Simulation summary

## monoclinic PtTe5 (100) (P2/m), 20.4 Å slab
HSE results
DOS within ~0.2 eV of EF: 0.345 states/eV per atom